DFT results

Within r2SCAN+rVV10 shifted to the HSE06 gap, C30H24CdN4O8 (P-1) is found to have a long-wavelength index of refraction of 1.83, an ion-clamped dielectric constant of 3.33, a real part of the complex refractive index at 589 nm of 1.90, a Δn(λ → ∞) of 0.496, a birefringence (λ = 589 nm) of 0.587 and a ν_d of 15.

Within r2SCAN+U and HSE06, TaV2O6 (P1) is found to have a low-frequency dielectric constant of 16.5.

Electrons in Cd4TeSe2S (I-42m) was studied in r2SCAN + SOC, where its thermoelectric power at 600 K and a carrier density of 1e+18 cm⁻³ equals -304 uV/K and its thermoelectric power at 600 K and a carrier density of 1e+19 cm⁻³ equals -132 uV/K.

Mg6CdZnO8 (P4/mmm) was studied in r2SCAN, where its formation energy relative to the convex hull equals 79 meV atom⁻¹, its atomization energy per atom equals 4.73 eV/atom and its mass density equals 4.69 g cm⁻³.

Within HSE06, the (010) surface of Sr2ZnAsP (Cmc21) (ending in Sr over P, from the bulk band edges) is found to have a surface IP of 2.73 eV.

Within r2SCAN+rVV10, Rb3SmDy2Se6 (C2/m) is found to have an electron density-of-states effective mass of 1.3 m_0, a N_c at 300 K of 3.8e+19 cm⁻³, an energy separation to the next conduction band of 0.35 eV, an effective mass of holes of 0.72 m_0, a valence band DOS mass of 1.4 m_0 and an effective density of states for holes at T = 300 K of 4.3e+19 cm⁻³.

AuScS2 (P63/mmc) was studied in r2SCAN+rVV10, where its rigidity modulus equals 18 GPa and its modulus of elasticity equals 50 GPa.

Within r2SCAN, C49-TiSi2 (+2% (100) biaxial strain) is found to have a largest Ti–ligand distance in the first coordination shell of 2.821 angstrom and a strain component in the direction normal to (100) of -1.109 %.

HfIrPd (Cmcm) was studied in PBEsol+DMFT, where its largest local d moment surviving at long times in the paramagnet equals 0.008 Bohr magnetons, its largest equal-time local magnetic moment of any d shell equals 0.772 Bohr magnetons and its quasiparticle mass renormalization equals 1.013.

Br on Se's site in Cu2HfSe3 (C2/m) (site 4i at 0.42 0 0.65, in the growth that favours it most) was studied in r2SCAN with HSE06 band edges, where its E_form (E_F at midgap) equals 0.81 eV.

Within r2SCAN and r2SCAN+rVV10, Se2O2F2 (C2) (remark: signs depend on the cell's orientation) is found to have an electronic term of the EO tensor element r12 of 3.39 pm/V, an electronic term of the EO tensor element r22 of 3.31 pm/V, an electronic term of the EO tensor element r61 of 4.79 pm/V, an electronic term of the EO tensor element r32 of -0.22 pm/V, an electronic term of the EO tensor element r52 of -1.17 pm/V and an electronic term of the EO tensor element r63 of -0.87 pm/V.

VCrGaC (P3m1) (P3m1 configuration, 33% heteroatomic pairs) was studied in MACE-MPA-0 (machine-learned potential), where its shear sound speed (polycrystalline) equals 3.697 km s⁻¹ and its elastic Debye temperature θ_D equals 541.4 K.